DFT results

In2PN (space group P-4m2)
functional: revTPSS
conventional cell volume (Z = 1): 81.83 Å³
volume per atom: 20.46 Å³

orthorhombic Ba2Ca3Mg2 (space group Cmmm, No. 65)
functional: DFT-PBEsol
unit cell volume: 561.7 Å³
number of atoms in the cell: 14

tetragonal AgScGeO4 (space group I-4, No. 82)
functional: MS1
unit-cell volume: 233.7 Å³
number of formula units Z: 2

cubic OsIrBe2 (space group Fm-3m, No. 225)
functional: DFT-PBE
volume of the conventional unit cell: 175.7 Å³
number of atoms in the cell: 16

HgZnSeTe (space group P3m1)
functional: SevenNet-l3i5 (machine-learned potential)
unit cell volume: 120.3 Å³
number of atoms in the cell: 4

tetragonal Bi3O4Br (space group P4/mmm, No. 123)
functional: r²SCAN+rVV10
conventional cell volume (Z = 1): 142.7 Å³
volume per atom: 17.84 Å³

rhombohedral AuGeAs (space group R3m, No. 160)
functional: DFT-PBEsol
unit cell volume (hexagonal axes): 214.8 Å³
number of formula units Z: 3
volume per atom: 23.87 Å³

LiMg2Sn (space group Cm)
functional: PET-MAD-S 1.6 (machine-learned potential)
remark: doubtful: it relaxed to a cell whose proportions differ from the given one's by over 8%
volume of the conventional unit cell (Z = 2): 174.5 Å³

cubic MgIrRhAl (space group F-43m, No. 216)
functional: DFT-r2SCAN
unit cell volume (16 atoms): 221.6 Å³
volume per atom: 13.85 Å³

FeCo6Ge3 (space group P21/m)
functional: DFT-r2SCAN
unit cell volume (20 atoms): 234.4 Å³
volume per atom: 11.72 Å³

PtS2 (space group P63mc)
functional: PET-OMat-S+D3(BJ) (machine-learned potential)
unit cell volume (Z = 2): 110.0 Å³

cubic Zr4Zn2N (space group Fd-3m, No. 227)
functional: DFT-r2SCAN
unit cell volume (Z = 16): 1926 Å³